Calculated properties

formula & symmetry & method & result \\
\hline
ordered Ta0.5Nb2.5In & #139 & r2SCAN meta-GGA & unit cell volume 301.3 Å³; number of atoms in the cell 16 \\
NbW3Al4 & #6 & DFT-LDA & conventional cell volume (8 atoms) 121.0 Å³ \\
VCoSi & #189 & DFT (PBEsol) & cell volume 105.2 Å³; number of formula units Z 3 \\
BaTcH9 & P63/mmc & r2SCAN meta-GGA & cell volume 226.6 Å³; number of atoms in the cell 22; volume per atom 10.30 Å³ \\
Pb4Ge3Sn & R3m & HSE06 hybrid DFT & volume of the unit cell (hexagonal axes) 800.8 Å³; number of atoms in the cell 24 \\
Pd2CuSn & #123 & DFT (PBEsol) & unit cell volume (Z = 1) 60.25 Å³ \\
indium(III) fluoride & #167 & DFT (PBE) & conventional cell volume (hexagonal axes, Z = 6) 389.0 Å³ \\
Cu3SiTe3 & #148 & r2SCAN meta-GGA & volume of the conventional unit cell (hexagonal axes) 1012 Å³; number of formula units Z 6; volume per atom 24.10 Å³ \\